A (100) slab of cubic Nb6SbTe (space group Pm-3) (outermost layer a half-occupied layer of Nb, subsurface Nb2Sb and, on the other side, outermost layer a half-occupied layer of Nb, subsurface Nb2Te) was studied in r2SCAN, where its mean surface energy equals 2.08 J/m² and its mean tensile surface stress averaged over directions equals 2.0 N/m. Within r2SCAN, the (111) surface of NiCo2S4 (space group Fd-3m) (ending in Co over Ni and, on the other side, ending in Ni over 3 S) is found to have a mean surface energy of 1.18 J/m² and a mean tensile surface stress averaged over directions of 0.0 N/m. Within r2SCAN, a (001) slab of orthorhombic Co4Ni3 (space group Immm) (outermost layer Ni, subsurface Co, Ni, Co and Ni and, on the other side, outermost layer Co, subsurface Co) is found to have a mean surface energy of 2.63 J/m² and a mean tensile surface stress averaged over directions of 1.5 N/m. Within r2SCAN, the (001) surface of BaMg2InGa (space group I4mm) (ending in Ba over Ga and, on the other side, ending in In over 2 Mg) is found to have a mean surface energy of 0.88 J/m² and a mean tensile surface stress averaged over directions of 0.6 N/m. A (100) slab of orthorhombic Y2Al (space group Pnma) (outermost layer Y, subsurface Al and, on the other side, outermost layer Y, subsurface Y) was studied in r2SCAN, where its mean surface energy equals 1.20 J/m² and its mean tensile surface stress averaged over directions equals 1.1 N/m. A (110) slab of orthorhombic LaMn2O5 (space group Pbam) (outermost layer Mn, subsurface 2 O, La and 3 O and, on the other side, outermost layer 2 O, subsurface Mn, La, 4 O, La, Mn, 2 O, Mn, 2 O, La and 4 O) was studied in r2SCAN+U, where its mean surface energy equals 1.46 J/m², its filled surface states above valence top equals 0.59 eV, its empty surface states below conduction bottom equals 0.52 eV and its mean tensile surface stress averaged over directions equals 0.0 N/m. A (0001) slab of omega-phase titanium (outermost layer Ti, subsurface 2 Ti and, on the other side, outermost layer 2 Ti, subsurface Ti) was studied in r2SCAN, where its mean surface energy equals 2.38 J/m² and its mean tensile surface stress averaged over directions equals 1.7 N/m. In the lab, Ti (P63/mmc) shows a mean surface energy of 1.7 J/m². A (100) slab of orthorhombic Sr2Pt2Ge (space group Fdd2) (outermost layer Ge, subsurface Sr and, on the other side, outermost layer Sr, subsurface Pt) was studied in r2SCAN, where its mean surface energy equals 0.89 J/m² and its mean tensile surface stress averaged over directions equals 1.3 N/m.